Calculated properties

When hexagonal SrHOBr [No. 186] is calculated with r²SCAN+D3(BJ), the unit-cell volume is 158.5 Å³ and the number of formula units Z is 2. When ZnRu2O5 [Cmcm] is calculated with r2SCAN meta-GGA, the unit cell volume (Z = 4) is 382.1 Å³. When tetragonal beryllium iodide [No. 142] is calculated with rVV10, the volume of the unit cell (96 atoms) is 3187 Å³. When hexagonal Y3Mg3Cu2Zn [No. 189] is calculated with r2SCAN meta-GGA, the unit-cell volume is 195.8 Å³ and the number of formula units Z is 1. When PtSiO4 [P-3] is calculated with r2SCAN meta-GGA, the conventional cell volume (Z = 12) is 1000 Å³. When LiNbO3-type zinc metagermanate is calculated with DFT (PBEsol), the cell volume V (hexagonal axes) is 287.4 Å³ and the number of formula units Z is 6. When monoclinic W2Mo5 [No. 12] is calculated with DFT (PBEsol), the unit-cell volume (14 atoms) is 215.9 Å³. We ran r²SCAN+rVV10 on trigonal Zr4P3Te2 [No. 164] and found that its unit cell volume (Z = 1) is 198.8 Å³. We ran r2SCAN meta-GGA on cubic CaMg3F8 [No. 221] and found that its cell volume is 129.3 Å³, its number of atoms in the cell is 12 and its volume per atom is 10.77 Å³. When rhombohedral MgGe3S2Se2 [No. 166] is calculated with SOGGA, the volume of the unit cell (hexagonal axes, Z = 3) is 473.9 Å³ and the volume per atom is 19.75 Å³. We ran DFT (PBE) on rhombohedral HfSiC2 [No. 160] and found that its volume of the conventional unit cell (hexagonal axes) is 159.2 Å³ and its number of atoms in the cell is 12. When cesium silver indium chloride double perovskite is calculated with PET-OMAD-S (machine-learned potential), the conventional cell volume (Z = 4) is 1119 Å³ and the volume per atom is 27.96 Å³. We ran DFT (PBEsol) on K2AgInF6 [Fm-3m] and found that its unit cell volume (40 atoms) is 690.7 Å³. We ran r2SCAN meta-GGA on cubic NbOsP [No. 216] and found that its conventional cell volume (Z = 4) is 202.5 Å³. When L12 scandium trialuminide is calculated with DFT (PBEsol), the cell volume (4 atoms) is 67.47 Å³. When monoclinic Pb3Sn2HgTe6 [No. 12] is calculated with r2SCAN meta-GGA, the volume of the unit cell (24 atoms) is 788.7 Å³. We ran DFT (PBEsol) on cubic manganese(II) telluride [No. 225] (remark: not the ground state) and found that its cell volume V is 175.9 Å³ and its number of atoms in the cell is 8. When tetragonal Cs2ZrWN4 [No. 82] is calculated with DFT (PBE), the volume of the conventional unit cell is 352.8 Å³ and the number of atoms in the cell is 16. We ran PET-OMAD-S (machine-learned potential) on orthorhombic TaTi2W3 [No. 38] and found that its conventional cell volume is 192.3 Å³, its number of formula units Z is 2 and its volume per atom is 16.02 Å³. We ran r²SCAN+U on triclinic In3UBr7 [No. 1] and found that its unit cell volume is 393.7 Å³ and its number of atoms in the cell is 11. We ran DFT (PBEsol) on monoclinic Au3Cu7 [No. 12] and found that its volume of the conventional unit cell is 262.3 Å³, its number of atoms in the cell is 20 and its volume per atom is 13.12 Å³. When orthorhombic Y4PtGa3 [No. 44] is calculated with DFT (PBEsol), the cell volume (16 atoms) is 363.4 Å³ and the volume per atom is 22.71 Å³. When orthorhombic In3NAs2 [No. 44] is calculated with DFT-LDA, the unit cell volume is 268.7 Å³ and the number of atoms in the cell is 12. When monoclinic SnCd3S4 [No. 6] is calculated with DFT (PBEsol), the conventional cell volume (8 atoms) is 204.0 Å³. When tetragonal HfTi4Zn5 [No. 123] is calculated with PET-OMat-S (machine-learned potential), the conventional cell volume is 160.5 Å³ and the number of formula units Z is 1. We ran DFT (PBEsol) on orthorhombic LiBiZr2Se6 [No. 25] and found that its volume of the unit cell is 284.5 Å³, its number of formula units Z is 1 and its volume per atom is 28.45 Å³. We ran r2SCAN meta-GGA on tetragonal HfZn3 [No. 123] and found that its volume of the unit cell is 63.20 Å³ and its number of formula units Z is 1. We ran MACE-MPA-0 (machine-learned potential) on GeSi3O8 [Immm] and found that its cell volume V is 203.8 Å³ and its number of formula units Z is 2. When orthorhombic Hf3NbO8 [No. 38] is calculated with DFT (PBE), the cell volume V (24 atoms) is 266.9 Å³ and the volume per atom is 11.12 Å³. When orthorhombic POCl3 [No. 62] is calculated with r²SCAN+D4, the conventional cell volume is 483.6 Å³ and the number of formula units Z is 4. We ran optPBE-vdW on rhombohedral LuAlH6 [No. 166] and found that its unit cell volume (hexagonal axes) is 196.7 Å³ and its number of atoms in the cell is 24. We ran r²SCAN+rVV10 on Hf4Se2TeS5 [Cm] and found that its unit cell volume is 590.1 Å³, its number of atoms in the cell is 24 and its volume per atom is 24.59 Å³.